Computed values

## CsFeF6 (R-3)
PBEsol results
mass per unit volume: 3.703 g/cc
mean nearest-neighbor separation: 1.928 angstrom
a-axis lattice constant: 7.799 angstrom
lattice parameter c: 7.732 angstrom
average distance from the Cs site to its 12 nearest neighbors: 3.133 angstrom

## Cs3 Pb2 Rb1 Si2 (I-4c2)
r2SCAN results
mass per unit volume: 4.62 g/cc
energy relative to the most stable decomposition products: 28 meV per atom
cohesive energy (E_coh): 2.47 eV/atom

## Cd1 Pb1 Se4 Sn2 (C2/m)
r2SCAN results
mass per unit volume: 6.715 g/cc
mean nearest-neighbor separation: 2.879 angstrom
a-axis lattice constant: 13.95 angstrom
length of lattice vector b: 4.248 angstrom
lattice parameter c: 7.412 angstrom
angle β between the conventional lattice vectors a and c: 100.5 deg

## Mg1 Mn4 Ti5 (P4/mmm)
r2SCAN results
mass per unit volume: 5.43 g/cc

## B2 Ge1 Re2 Sc3 (Fmm2)
r2SCAN results
mass per unit volume: 8.56 g/cc
cohesive energy (E_coh): 5.98 eV/atom
total density of states (TDOS) at E_F: 0.433 per eV per atom

## Mo2 O5 Sr1 (Cccm)
r2SCAN results
mass per unit volume: 6.39 g/cc
energy relative to the most stable decomposition products: 91 meV per atom
cohesive energy (E_coh): 5.82 eV/atom
total density of states (TDOS) at E_F: 0.25 per eV per atom

## B4 Ir4 Y1 (P4_2/n), NSP calculation
r2SCAN results
mass per unit volume: 13.07 g/cc
cohesive energy (E_coh): 7.00 eV/atom
total density of states (TDOS) at E_F: 0.241 per eV per atom

## As4 Pt1 Rh3 Sr2 (P-4m2)
r2SCAN results
mass per unit volume: 8.52 g/cc

## Bi1 Co3 O6 (C2/m), NSP calculation
r2SCAN+U results
mass per unit volume: 7.05 g/cc

## O40 Sn4 Ti15 W1 (P1)
r2SCANh results
mass per unit volume: 5.19 g/cc

## Cr1 Ga2 V1 (I4/mmm)
PBEsol results
mass per unit volume: 7.55 g/cc
energy relative to the most stable decomposition products: 162 meV per atom
total density of states (TDOS) at E_F: 0.78 per eV per atom

## As2 Cu1 Pb1 S5 Tl1 (P-1)
r2SCAN results
mass per unit volume: 5.40 g/cc
energy relative to the most stable decomposition products: 14 meV per atom
cohesive energy (E_coh): 3.28 eV/atom
experiment: density = 5.71 g/cm³ (wallisite)

## VWGe (P-62m)
r2SCAN results
mass per unit volume: 11.56 g/cc
mean nearest-neighbor separation: 2.549 angstrom
a-axis lattice constant: 6.957 angstrom
lattice parameter c: 3.160 angstrom
average distance from the V site to its 13 nearest neighbors: 2.841 angstrom

## Co1 H5 Mg2 (P4/nmm)
r2SCAN results
mass per unit volume: 2.93 g/cc
energy relative to the most stable decomposition products: -59 meV per atom
cohesive energy (E_coh): 2.78 eV/atom
experiment: density = 2.882 g/cm³

## Ba15SrBi8Al8O48 (R3m)
r2SCAN results
mass per unit volume: 7.21 g/cc
energy relative to the most stable decomposition products: 122 meV per atom
cohesive energy (E_coh): 5.06 eV/atom

## amorphous Ge47S53
r2SCAN+rVV10 results
remark: a learned potential made the glass
mass density ρ_m: 3.500 g/cc
elastic modulus: 32.415 GPa
average coordination number: 2.900
mean nearest-neighbour bond distance: 2.351 angstrom
formation energy per atom: -0.188 eV/atom